Simulation summary

crystal	space group	theory	energy gain of the lowest magnetic state found (collinear or noncollinear) over the trial's own order [meV per magnetic atom]	energy gain of noncollinear order at fixed geometry [meV per magnetic atom]	angle between the nearest non-collinear spins [°]	energy lowering from the most stable collinear to a non-collinear spin structure [meV per magnetic atom]	stabilisation energy of non-coplanar magnetic order with respect to the lowest-energy planar or collinear order [meV per magnetic atom]	energy gain of the most stable spin configuration, collinear or otherwise, over ferromagnetic alignment [meV per magnetic atom]
CaCu<sub>2</sub>MnO<sub>12</sub>Tc<sub>4</sub>	Immm	r2SCAN+U+rVV10	9.8	6.3	113	9.8	0.0	199